First-principles data

[DFT (r2SCAN)] Cu3NiY2Ge4 in P-4m2: states at the Fermi level = 0.38 per eV per atom